Simulation summary

Calculations on orthorhombic BaInGa$_{2}$Ge (space group Imm2) with r2SCAN yield a distance to the convex hull of 71 meV/atom, an atomisation energy per atom of 3.23 eV per atom, a DOS at the Fermi level of 0.23 per eV per atom, an unrenormalised electronic heat capacity coefficient of 2.70 mJ/(mol K²) and a D$_{calc}$ of 6.25 g/cm³.
With r²SCAN+rVV10, we obtain for orthorhombic YAsS$_{3}$ (space group Ama2) a C$_{V}$,m at 50 K of 36.0 J/(mol K), a C$_{V}$,m at 100 K of 70.5 J/(mol K), a C$_{V}$,m at 200 K of 103.0 J/(mol K), a C$_{V}$,m at 298 K of 113.5 J/(mol K), a C$_{V}$,m at 600 K of 122.0 J/(mol K) and a C$_{V}$,m at 1000 K of 123.5 J/(mol K).
With r2SCAN, we obtain for tetragonal MoNiIr$_{2}$ (space group I4/mmm) a distance to the convex hull of 50 meV/atom, an atomisation energy per atom of 6.35 eV per atom, a DOS at the Fermi level of 0.88 per eV per atom, an unrenormalised electronic heat capacity coefficient of 8.24 mJ/(mol K²), a D$_{calc}$ of 16.4 g/cm³ and a formation energy per atom including spin-orbit coupling of -0.225 eV per atom.
Calculations on Zr2Co2NiCuAl2 (space group R3m) (double counting: fixed, bands: r2scan, kelvin: 600) with r²SCAN+DMFT at 600 K with a fixed double counting yield a share of the density of states projected onto magnetic ions at the poorer gap edge in dynamical mean-field theory (0 if there is no gap or a wide band sets it) of 0.00 % and an electronic heat capacity coefficient by DMFT of 29.6 mJ/(mol K²).
Calculations on orthorhombic Sc$_{3}$ZnN (space group Cmcm) with r2SCAN yield a distance to the convex hull of 102 meV/atom, an atomisation energy per atom of 4.68 eV per atom, a DOS at the Fermi level of 0.63 per eV per atom, an unrenormalised electronic heat capacity coefficient of 7.45 mJ/(mol K²) and a D$_{calc}$ of 4.21 g/cm³.
Calculations on FeNiSe4 (space group P21/c) with PBEsol+DMFT yield a Sommerfeld coefficient γ of 18.618 mJ/(mol K²).
With r²SCAN+U, we obtain for perovskite ErMnO$_{3}$ a vib. entropy (50 K) of 6.5 J/(mol K), a vib. entropy (100 K) of 24.5 J/(mol K), a vib. entropy (200 K) of 64.5 J/(mol K), a vib. entropy (298 K) of 99.5 J/(mol K), a vib. entropy (600 K) of 175.5 J/(mol K) and a vib. entropy (1000 K) of 236.5 J/(mol K).
With r2SCAN, we obtain for Nb2AuC (space group R3m) a distance to the convex hull of 28 meV/atom, an atomisation energy per atom of 6.42 eV per atom, a DOS at the Fermi level of 0.68 per eV per atom, an unrenormalised electronic heat capacity coefficient of 6.44 mJ/(mol K²), a D$_{calc}$ of 10.96 g/cm³ and a formation energy per atom including spin-orbit coupling of -0.457 eV per atom.